Computed values

At the r2SCAN+U level, infinite-layer SrFeO₂ (at 600 K) shows a frequency at 50% cumulative lattice thermal conductivity for 100 nm grains of 124 cm^-1 and a frequency at 90% cumulative lattice thermal conductivity for 100 nm grains of 391 cm^-1.
According to r2SCAN+U, tetragonal cobalt fluoride (space group P4₂/mnm) (at 300 K) has a frequency at 50% cumulative lattice thermal conductivity for 100 nm grains of 107 cm^-1 and a frequency at 90% cumulative lattice thermal conductivity for 100 nm grains of 231 cm^-1.
At the r2SCAN+U level, monoclinic Ba₂FeAs₂O₆ (space group C2/m) (at 300 K) shows a frequency at 50% cumulative lattice thermal conductivity for 100 nm grains of 44 cm^-1 and a frequency at 90% cumulative lattice thermal conductivity for 100 nm grains of 162 cm^-1.
At the r²SCAN level, orthorhombic indium antimonate (space group Cmmm) (at 300 K) shows a frequency at 50% cumulative lattice thermal conductivity for 100 nm grains of 129 cm^-1 and a frequency at 90% cumulative lattice thermal conductivity for 100 nm grains of 270 cm^-1.
At the r2SCAN+rVV10 level, Ba2FeSbS5 (space group Pnma) (at 600 K) shows a frequency at 50% cumulative lattice thermal conductivity for 100 nm grains of 34 cm^-1 and a frequency at 90% cumulative lattice thermal conductivity for 100 nm grains of 75 cm^-1.
At the r2SCAN+U level, kieserite-type NiSeO₄·H₂O (at 300 K) shows a frequency at 50% cumulative lattice thermal conductivity for 100 nm grains of 72 cm^-1 and a frequency at 90% cumulative lattice thermal conductivity for 100 nm grains of 186 cm^-1.
According to r²SCAN, tetragonal Ba₃Sn₂O₇ (space group I4/mmm) (at 600 K) has a frequency at 50% cumulative lattice thermal conductivity for 100 nm grains of 75 cm^-1 and a frequency at 90% cumulative lattice thermal conductivity for 100 nm grains of 311 cm^-1.
At the r²SCAN level, BaRhIrO6 (space group P312) (at 600 K) shows a frequency at 50% cumulative lattice thermal conductivity for 100 nm grains of 65 cm^-1 and a frequency at 90% cumulative lattice thermal conductivity for 100 nm grains of 269 cm^-1.